Simulation summary

| formula | symmetry | theory | result |
|---|---|---|---|
| trigonal SiF₂O₃S₂ | P3₁21 | rev-vdW-DF2 | cell volume (Z = 3) 373.5 Å³ |
| trigonal CaZn₂S₂Se | P3m1 | PET-OMat-S+D3(BJ) (machine-learned potential) | volume of the conventional unit cell 142.8 Å³; number of atoms in the cell 6; volume per atom 23.80 Å³ |
| tetragonal Cs₂NiBrCl₅ | I4mm | DFT (r2SCAN) | volume of the conventional unit cell 543.7 Å³; number of formula units Z 2; volume per atom 30.21 Å³ |
| CsLiCN2 | P4/nmm | r2SCAN+rVV10 | unit cell volume (10 atoms) 176.0 Å³ |
| tetragonal LiScSb₄O₈ | P-4b2 | r2SCAN+rVV10 | unit cell volume 431.8 Å³; number of atoms in the cell 28; volume per atom 15.42 Å³ |
| tetragonal Ba₂SrMgAg₂ | I4/mmm | PET-MAD-S 1.6 (machine-learned potential) | cell volume 827.0 Å³; number of formula units Z 4 |
| trigonal Mg₂Al₂Se₅ | P-3m1 | PET-OMat-S+D3(BJ) (machine-learned potential) | unit-cell volume (9 atoms) 207.1 Å³ |
| Ni2GeSi | P21/m | DFT-PBE | unit cell volume (8 atoms) 103.8 Å³ |
| rhombohedral Ga₄As₃Sb | R3m | DFT (LDA) | unit cell volume (hexagonal axes) 573.4 Å³; number of formula units Z 3; volume per atom 23.89 Å³ |
| orthorhombic K₂Se₃ | Cmc2₁ | r2SCAN+D3(BJ) | volume of the unit cell (Z = 4) 595.7 Å³; volume per atom 29.79 Å³ |
| monoclinic Ca₂Gd₂O₅ | C2/m | DFT (r2SCAN) | volume of the unit cell 1576 Å³; number of formula units Z 12; volume per atom 14.59 Å³ |
| monoclinic Ti₂BiSe | P2₁/c | DFT (r2SCAN) | unit cell volume 329.8 Å³; number of atoms in the cell 16 |
| trigonal MgInN | P-3m1 | DFT (r2SCAN) | unit cell volume (12 atoms) 192.1 Å³ |
| orthorhombic RbCaI₃ | Cmcm | r2SCAN+rVV10 | unit cell volume 818.6 Å³; number of formula units Z 4 |
| triclinic SrAs₂Se₄ | P1 | DFT-PBEsol | conventional cell volume (7 atoms) 196.0 Å³ |
| ZrTi3O8 | Cmmm | MACE-MPA-0 (machine-learned potential) | conventional cell volume 271.7 Å³; number of formula units Z 2; volume per atom 11.32 Å³ |
| filled skutterudite CeFe₄P₁₂ | - | PBE+D3 | volume of the unit cell 456.3 Å³; number of atoms in the cell 34 |
| Cu2HgSiS2Se2 | Fmm2 | DFT (LDA) | unit cell volume 635.1 Å³; number of atoms in the cell 32 |
| trigonal ReB₃ | P-3m1 | DFT (r2SCAN) | cell volume V 67.20 Å³; number of atoms in the cell 8 |
| orthorhombic W₂Mo₂Ge₃Si₅ | Amm2 | DFT-PBEsol | unit-cell volume (24 atoms) 334.1 Å³ |
| K3CuO3 | P63/m | DFT (r2SCAN) | cell volume V 276.6 Å³; number of formula units Z 2 |
| Zn4Se3Te | I-42m | Stillinger-Weber (force field) | volume of the conventional unit cell (16 atoms) 388.7 Å³; volume per atom 24.29 Å³ |
| trigonal Sc₃CoRh₂ | P-3m1 | DFT (r2SCAN) | unit cell volume 195.5 Å³; number of atoms in the cell 12; volume per atom 16.29 Å³ |
| rhombohedral MnVTe₂ | R-3m | r2SCAN+rVV10 | cell volume (hexagonal axes, 12 atoms) 284.9 Å³ |